First-principles data

## I<sub>4</sub>Li<sub>3</sub>Na (Pca2<sub>1</sub>, #29)
r²SCAN+rVV10 results
volumetric mass density: 3.32 g/cc
energy above the lowest-energy combination of other phases: 29 meV/atom
cohesive energy: 2.84 eV/atom

## half-doped lanthanum strontium manganite (I4/mmm, #139)
r²SCAN results
volumetric mass density: 6.30 g/cc
energy above the lowest-energy combination of other phases: 1 meV/atom
cohesive energy: 5.76 eV/atom
density of states at the Fermi energy: 0.10 per eV per atom
experimental value: La0.5Sr0.5MnO3 (alloy, rhombohedral perovskite, R-3c): density = 6.24 g/cm³ (powder XRD Rietveld)

## dirubidium selenide (Pnma, #62)
r²SCAN results
volumetric mass density: 3.54 g/cc
energy above the lowest-energy combination of other phases: 11 meV/atom
cohesive energy: 2.59 eV/atom
experimental value: Rb2Se (Fm-3m): density = 3.22 g/cm³, cohesive energy = 2.78 eV per atom (heats of formation)

## AlNaS<sub>4</sub>Si (I-4, #82)
PBE results
volumetric mass density: 2.10 g/cc
cohesive energy: 4.03 eV/atom

## AcNbO<sub>4</sub> (P2/c, #13)
r²SCAN results
volumetric mass density: 7.20 g/cc
energy above the lowest-energy combination of other phases: 23 meV/atom
cohesive energy: 6.95 eV/atom

## Ac<sub>2</sub>AlSn (Fm-3m, #225)
r²SCAN results
volumetric mass density: 7.49 g/cc
cohesive energy: 3.92 eV/atom
density of states at the Fermi energy: 0.519 per eV per atom

## LiBeN (P21/c)
r²SCAN results
volumetric mass density: 2.01 g/cc
energy above the lowest-energy combination of other phases: 111 meV/atom

## N<sub>7</sub>Na<sub>7</sub>Re<sub>2</sub> (R3, #146), spin-unpolarized
r²SCAN results
volumetric mass density: 3.44 g/cc
cohesive energy: 3.85 eV/atom